DFT results

| Formula | Symmetry | Method | Result |
|---|---|---|---|
| (C3H3N3)2(I2) | #12 | r²SCAN+D4 | unit cell volume (40 atoms) 598.0 Å³ |
| LuCo3 | #166 | MACE-MPA-0 (a learned potential that was trained on PBE), at its own relaxed structure and not DFT's | unit cell volume (hexagonal axes) 511.9 Å³; number of atoms in the cell 36; volume per atom 14.22 Å³ |
| AlMoO4 | C2/m | r2SCAN meta-GGA | unit cell volume 235.9 Å³; number of formula units Z 4 |
| BiPSeTe2 | #160 | PBE+D3(BJ) | unit-cell volume (hexagonal axes, Z = 3) 406.0 Å³ |
| Ag9Zn | #83 | DFT (PBEsol) | unit cell volume (Z = 1) 163.7 Å³ |
| BeMnSiO4 | Pc | DFT (PBE) | cell volume 155.8 Å³; number of formula units Z 2 |
| Ca6AuGa | #11 | r2SCAN meta-GGA | cell volume 531.2 Å³; number of atoms in the cell 16 |
| KInMo2O8 | #164 | DFT (PBEsol) | unit cell volume (Z = 1) 212.0 Å³ |
| Ag2CdSiTe3Se | #8 | r²SCAN+rVV10 | unit-cell volume 470.7 Å³; number of formula units Z 2 |
| TiNb3Ga2 | Cmmm | r2SCAN meta-GGA | unit-cell volume (12 atoms) 199.8 Å³ |
| TaW3C4 | #221 | r2SCAN meta-GGA | cell volume 84.44 Å³; number of atoms in the cell 8 |
| molybdic anhydride | #191 | DFT (PBE) | unit cell volume 182.5 Å³; number of atoms in the cell 12 |